Calculated properties

According to DFT (r2SCAN), Pu$_2$PdKS$_4$ (Cmcm) has a magnetisation of 0.55 T and a spin polarisation at Fermi level of 85 %.
According to r²SCAN+rVV10, TaBaCsS$_4$ (P2$_1$/m) has an electron mass (along b) of 0.85 m_e, an electron mass (along c) of 2.5 m_e and an electron mass (normal to the bc plane) of 4.8 m_e.
At the r²SCAN shifted to the HSE06 gap level, Zn2AlAsO6 (C2/c) shows a refractive index at long wavelengths of 1.86, an electronic permittivity of 3.45, a refractive index at 589 nm of 1.89, a birefringence at long wavelengths of 0.023, a birefringence at 589 nm of 0.024 and a Abbe number of 43.
At the DFT (r2SCAN) level, Ir$_4$Mg$_8$La (I4/mmm) shows a reflectance (450 nm) of 46 %, a reflectance (550 nm) of 49 %, a reflectance (633 nm) of 47 % and a reflectance (650 nm) of 48 %.
At the DFT-PBEsol level, In$_4$Al$_2$La$_3$ (C2/m) shows a density of states within about 0.2 eV of the Fermi level of 0.480 states/eV per atom.
According to r²SCAN+U, V$_4$Cu$_3$CaO$_{12}$ (R$\bar{3}$) has a field gradient Vzz (Ca) of -0.38 ×10²¹ V/m², a field gradient's asymmetry (Ca) of 0.42, a quadrupole coupling size (Ca) of 0.374 MHz, a highest NQR line (Ca) of 0.079 MHz, a field gradient Vzz (Cu) of -7.39 ×10²¹ V/m² and a field gradient's asymmetry (Cu) of 0.10.
At the r²SCAN+U level, Ba$_2$FeTaO$_6$ (barium iron tantalate) (Fm$\bar{3}$m) shows a sizes of spin moments (with spin-orbit coupling, Fe) of 4.05 μB.
According to r²SCAN+rVV10, melt-quenched amorphous Hf$_{0.55}$Al$_{0.45}$O$_{0.71}$N$_{0.71}$ (remark: a learned potential made the glass; this method failed its lab check; its conductivities tend to be low) has a Allen-Feldman thermal conductivity (100 K) of 0.346 W/(m K), a Allen-Feldman thermal conductivity (150 K) of 0.497 W/(m K), a Allen-Feldman thermal conductivity (200 K) of 0.622 W/(m K), a Allen-Feldman thermal conductivity (250 K) of 0.718 W/(m K), a Allen-Feldman thermal conductivity (400 K) of 0.885 W/(m K) and a Allen-Feldman thermal conductivity (500 K) of 0.941 W/(m K).